Calculated properties

K2CN2 (C2/m) by HLE17 (remark: doubtful) -> harmonic mean of the directional hole effective masses 4.106 m_e